Computed values

Within r2SCAN meta-GGA, HgPt₄Mg₃ (P4/mmm) is found to have a total magnetic moment of 0.00 μB per formula unit.
Pd₈GdLa₃Cd₄ (R3̄m) was studied in r2SCAN meta-GGA (remark: another spin order may be lower), where its net magnetic moment equals 7.25 μB/formula unit.
Within r2SCAN meta-GGA, U₅CS₃ (P6₃/mcm) is found to have a total spin moment per formula unit of 2.81 μB.
Within r2SCAN meta-GGA, CaPdO(AsO4) (P-1) is found to have a net moment per formula unit of 0.00 μB.
Within WC, AlRuLa₂O₆ (P4/mmm) (remark: another spin order may be lower) is found to have a total magnetic moment of 0.65 μB/formula unit.
Within r2SCAN meta-GGA, BeLaSi (P6̄m2) is found to have a total spin moment per formula unit of 0.71 μB.
Within r2SCAN meta-GGA, PbV₃CdO₉ (Cc) (remark: another spin order may be lower) is found to have a magnetic moment of 0.99 μB per formula unit.
CoAg₄ (Ibam) was studied in r2SCAN meta-GGA (remark: another spin order may be lower), where its net magnetic moment equals 1.89 μB per formula unit.
Within r2SCAN meta-GGA, Al₄CoFe₂ (I4/mmm) is found to have a total spin moment of 2.13 μB/formula unit.
CuPuH2Cl8 (P-1) was studied in r2SCAN+U+rVV10, where its total spin moment equals 3.0 μB/formula unit.
CoCr₂B₂ (P4/mbm) was studied in BEEF-vdW, where its total magnetic moment equals 0.74 μB/formula unit.
VTiO₄ (I4̄m2) was studied in revTPSS, where its total spin moment per formula unit equals 1.00 μB.